DFT results

## SrGa2Ge2O8 in P21/c
HSE results
volume of the unit cell (52 atoms): 775.8 Å³

## In<sub>3</sub>Ir<sub>2</sub>Li<sub>3</sub> in R3m, #160
r²SCAN results
volume of the conventional unit cell (hexagonal axes, Z = 3): 392.4 Å³
volume per atom: 16.35 Å³

## Mg3CdF8 in P2/m
GGA-PBE results
remark: doubtful: the cell isn't fully relaxed
volume of the unit cell: 153.0 Å³
number of formula units Z: 1

## ZrTiSb in I4/mmm
r²SCAN results
volume of the conventional unit cell: 248.0 Å³
number of formula units Z: 4

## Sn<sub>2</sub>Os<sub>3</sub>Nb<sub>2</sub> in R3m, #160
PET-OMat-S+D3(BJ) (machine-learned potential) results
unit cell volume (hexagonal axes): 372.6 Å³
number of formula units Z: 3

## CoTiGe in P-62m, #189
MACE-MPA-0 (machine-learned potential) results
unit cell volume: 123.9 Å³
number of formula units Z: 3

## Pd<sub>4</sub>PtTa<sub>2</sub> in C2/m, #12
PBEsol+SOC results
volume of the unit cell: 213.0 Å³
number of formula units Z: 2

## Zn<sub>2</sub>CuMg in Fm-3m, #225
GGA-PBE results
unit-cell volume (16 atoms): 233.9 Å³

## AgIn2AsTe2 in I-4m2
r2SCAN+rVV10 results
cell volume (Z = 2): 378.7 Å³

## CdTl<sub>2</sub>F<sub>8</sub> in C2/m, #12
r²SCAN results
unit cell volume (Z = 2): 333.3 Å³

## GaInPSb in P3m1, #156
PET-MAD-S 1.6 (machine-learned potential) results
cell volume V: 109.5 Å³
number of atoms in the cell: 4
volume per atom: 27.36 Å³

## Tb2FeB2 in Cmc21
GGA-PBE results
volume of the unit cell: 328.2 Å³
number of atoms in the cell: 20

## MoW<sub>2</sub>Se<sub>2</sub>Te<sub>4</sub> in P3m1, #156
rVV10 results
volume of the conventional unit cell: 228.4 Å³
number of atoms in the cell: 9
volume per atom: 25.38 Å³

## Zr<sub>6</sub>TiSc in P-6m2, #187
PET-OMat-S (machine-learned potential) results
unit cell volume (8 atoms): 180.9 Å³

## Ni<sub>6</sub>Mg<sub>3</sub>Si<sub>5</sub> in Pmmn, #59
r²SCAN results
unit cell volume: 363.2 Å³
number of atoms in the cell: 28
volume per atom: 12.97 Å³

## SnAg<sub>2</sub>F<sub>6</sub> in P-31m, #162
r2SCAN+D3(BJ)-ATM results
conventional cell volume (9 atoms): 136.6 Å³
volume per atom: 15.18 Å³